First-principles data

We ran DFT (r2SCAN) on PtRuTa2 (No. 139) and found that its color coordinate L* is 79, its CIE a* is -2, its b* value is -4 and its metric chroma C*ab is 4. When Ti4Ge3Si (No. 11) (calculated at 600 K) is calculated with DFT (r2SCAN) (remark: metallic, and in good metals electrons carry most of the heat; by r2SCAN, their part is 24 W/(m K) at 300 K; the lattice part leaves out scattering by electrons, so may be too high), the κL is 6.9 W/m-K, the κ_lat without phonon-isotope scattering is 7.0 W/m-K, the polycrystalline lattice thermal conductivity (100 nm grain size) is 5.1 W/m-K, the phonon thermal diffusivity Dph is 2.7 mm²/s, the volumetric heat capacity at constant volume is 2.58 MJ/(m³ K) and the heat-capacity-weighted anharmonic phonon linewidth as a percentage of frequency is 1.3. We ran r²SCANh on Ti3AlC2 (titanium aluminum carbide 312) (No. 194) and found that its volume is 13 Å³/atom. We ran r²SCAN+rVV10 on a film of Cu(110) [Fm-3m] on SrO(100) [Fm-3m], lattice match 2 and found that its shortest nearest-neighbor distance across the interface is 2.09 Å and its interface dipole potential is 3.11 eV. We ran HSE06, corrected for spin-orbit coupling on AgInTe2 (I-42d) and found that its calculated electronic band gap is 0.8 eV. In experiments on it, the band gap is 0.95 eV (chalcopyrite). When Y9Al5S21 (R3) is calculated with DFT (r2SCAN), the bulk modulus K is 66 GPa. When Y5ScP6 (C2/m) is calculated with DFT (r2SCAN), the zz component of the Sc electric-field-gradient tensor in its principal axis system is -0.01 ×10²¹ V/m². When a Br dopant on a Se site (8-fold site) in Pd3Se2 (No. 63) (1 out of 12) is calculated with rev-vdW-DF2, the density of electronic states g(E) within roughly 0.4 eV on either side of the Fermi level is 0.617 states/eV per atom. We ran DFT (r2SCAN) on Ca4Zn (I4/mmm) and found that its worst-axis ρ0λ is 17.0 ×10⁻¹⁶ Ω m². We ran r²SCAN shifted to the HSE06 gap on K3IO5 (No. 129) and found that its direct absorption onset at α = 1 μm⁻¹ is 4.40 eV, its calculated absorption onset relative to the band gap is 1.14 eV, its direct absorption onset at α = 10 μm⁻¹ is 4.96 eV, its direct absorption coefficient at 589 nm is 0.00 per μm and its photovoltaic efficiency limit of a 0.5 μm film from direct optical transitions is 0.0 %. We ran DFT (r2SCAN) on Cu2CeBa2S5 (No. 12) and found that its second-order elastic constant C44 is 29.4 GPa, its second-order elastic constant C55 is 32.1 GPa, its second-order elastic constant C66 is 38.6 GPa, its second-order elastic constant C15 is -1.6 GPa, its second-order elastic constant C25 is 0.2 GPa and its second-order elastic constant C35 is -10.7 GPa. We ran DFT (r2SCAN) on KBiF6 (potassium hexafluorobismuthate) (No. 132) and found that its second-order elastic constant C11 is 30.0 GPa, its second-order elastic constant C12 is 21.0 GPa, its second-order elastic constant C13 is 16.2 GPa, its second-order elastic constant C33 is 24.3 GPa, its second-order elastic constant C44 is 0.5 GPa and its second-order elastic constant C66 is 9.8 GPa. We ran DFT (PBEsol) on ScCsSe2 (No. 166) and found that its Debye temperature (elastic) is 247.2 K. We ran r²SCAN with hybrid band edges on a film of GeSiO4 on GaN (remark: a learned potential made the glass; this method failed a lab check: barrier for electrons) and found that its electron tunneling barrier is 2.08 eV. When CrAgP2Se6 (No. 5) is calculated with r²SCAN+rVV10, the sliding barrier ΔE_slide is 1.42 meV Å⁻² and the interlayer slip barrier (harder-to-shear interface if there are two) is 1.42 meV Å⁻². When MnCu2AgS4 (No. 121) is calculated with DFT (r2SCAN), the width of the photon-energy range with hyperbolic dispersion is 0.00 eV and the mean imaginary dielectric constant ε₂ due to interband transitions at wavelengths of 800 to 2500 nm is 15. We ran r²SCAN with spin–orbit coupling on Ag2Te2O7 (Imma) (remark: The undoped crystal's own electrons and holes change the coefficient by 10 μV/K or more up to 10²¹ per cm³ at 300 K, up to 10²¹ at 600 K and up to 10²¹ at 900 K, and the second set's often at heavier doping and lower temperature too. Those values, of which some even have their sign reversed, hang on the overlap, and on giving electrons and holes the same relaxation time. r2SCAN can close a real gap. HSE06 gives these bands a gap of 0.65 eV; The holes are so heavy that they may hop rather than move in bands, which the calculation assumes) and found that its relaxation-time-normalized electrical conductivity of the undoped crystal at 300 K is 5.7 ×10¹⁸ per Ω m s, its relaxation-time-normalized electrical conductivity of the undoped crystal at 600 K is 12 ×10¹⁸ per Ω m s and its relaxation-time-normalized electrical conductivity of the undoped crystal at 900 K is 19 ×10¹⁸ per Ω m s. We ran r²SCAN+rVV10 and r²SCAN on AuLa3SiSe7 (No. 173) and found that its dimensionless Fröhlich coupling strength for electrons is 1.34, its polaron binding energy E_pol (electron) is 32 meV, its polaronic electron mass is 1.0 m_e, its valence-band Fröhlich constant is 1.56, its polaron binding energy for holes is 37 meV and its h⁺ polaron eff. mass is 1.3 m_e. We ran HSE06 with spin–orbit coupling on n-type conduction in Cd2MgTe3 (No. 9) and found that its absolute Seebeck coefficient S(T = 300 K) at doping level N = 1e+18 cm⁻³ is -241 μV K⁻¹, its absolute Seebeck coefficient S(T = 300 K) at doping level N = 1e+19 cm⁻³ is -87 μV K⁻¹ and its absolute Seebeck coefficient S(T = 300 K) at doping level N = 1e+20 cm⁻³ is -23 μV K⁻¹. When Zn6Ni7Ge2 (No. 227) is calculated with DFT (r2SCAN), the shear modulus is 58 GPa and the modulus of elasticity in tension is 155 GPa. We ran DFT (PBEsol) on Al2GaNiCu2Ti3 (No. 38) and found that its density of electronic states g(E) within roughly 0.2 eV on either side of the Fermi level is 0.653 states/eV per atom, its Hill-averaged shear modulus GH is 68.90 GPa, its Hill Young's modulus EH is 178.2 GPa, its ν (Hill average) is 0.293, its longitudinal wave velocity of the polycrystalline aggregate is 6.279 km/s and its transverse elastic wave velocity in the polycrystal is 3.395 km/s. When Sr3SiO (Pnma) (temperature: 300, mass of: Si, mass: 72.6) is calculated with Boltzmann equation in r²SCAN, with Si's mass set to 72.6, the average lattice thermal conductivity at 300 K (BTE, r2SCAN) with the atomic mass of one element changed is 1.98 W/m-K, the largest principal value of the r2SCAN BTE lattice thermal conductivity tensor at 300 K with the mass of one element artificially altered is 2.06 W/m-K, the lattice thermal conductivity along the least conductive direction at 300 K (BTE, r2SCAN, one element's atomic mass modified) is 1.86 W/m-K, the κ_lat anisotropy ratio (max/min) at 300 K from the r2SCAN phonon BTE with mass substitution on a single element is 1.11, the κ_lat (avg., isotopically pure, 300 K, r2SCAN-BTE, mass of one element modified) is 1.99 W/m-K and the mean phonon Γ/ω at 300 K (r2SCAN BTE, atomic mass of one species altered) is 2.83 %. We ran strained cells' stresses (r²SCAN+rVV10) on Ge2SeS (No. 160) (temperature: 600, bands: hse06, carriers: holes, doping: 19) and found that its longitudinal elastic stiffness given to AMSET is 64 GPa. We ran DFT (r2SCAN) on InAu8Ag3 (No. 10) and found that its R at λ = 450 nm is 48 %, its R at λ = 550 nm is 74 %, its R at λ = 633 nm is 86 % and its R at λ = 650 nm is 87 %. When the (310) surface of BaSrI4 (P212121) is calculated with r²SCAN+rVV10, the surface energy is 0.3 J m⁻². When C9H10NO12Tb (P-1) is calculated with r²SCAN+rVV10, the H–O nearest-neighbor distance is 0.97 Å, the H–C nearest-neighbor distance is 1.09 Å, the C–O nearest-neighbor distance is 1.23 Å, the N–C nearest-neighbor distance is 1.33 Å, the nearest-neighbour spacing d(C–C) is 1.39 Å and the Tb–O nearest-neighbor distance is 2.32 Å. We ran r²SCAN+rVV10 on a film of AlP(110) [F-43m] on K2Se(110) [Fm-3m] and found that its interface separation energy is 0.756 J m⁻², its shortest nearest-neighbor distance across the interface is 2.43 Å and its interface dipole potential is 2.57 eV. When a N dopant on a S site in PaRbS3 (No. 221) (under the most favorable growth conditions for the defect) is calculated with r²SCAN+rVV10 with HSE06 band edges, the formation energy (charge +3, Fermi level at VBM) is 2.56 eV, the formation energy (charge +2, Fermi level at VBM) is 2.29 eV and the formation energy (charge -1, Fermi level at VBM) is 2.65 eV. We ran DFT (r2SCAN) on Os2NpU3 (No. 8) and found that its volume is 18 Å³/atom. We ran DFT (PBEsol) on VTaGe (No. 189) and found that its magnetic moment is 0.3 μB per atom. We ran DFT (r2SCAN) on cubic cesium lead trifluoride and found that its average electron effective mass is 0.55 m_e. We ran r²SCAN+rVV10 on kermesite (Sb2OS2) (P-1) and found that its highest lattice vibrational frequency is 656 cm-1, its highest longitudinal-optic mode frequency at the Brillouin zone centre is 630 cm-1, its mean vibrational frequency is 222 cm-1, its equivalent Debye temperature for the first phonon frequency moment is 425 K, its largest phonon DOS gap is 0 cm-1 and its vibrational energy at 0 K is 41.2 meV atom⁻¹.